{"compound": "Zr2NbAg", "space_group": "P4/mmm", "method": "MACE-MPA-0 (machine-learned potential)", "volume of the unit cell (Z = 1) [Å³]": 82.61, "volume per atom [Å³]": 20.65}
{"compound": "alpha-titanium", "method": "WC", "unit cell volume [Å³]": 33.47, "number of atoms in the cell": 2}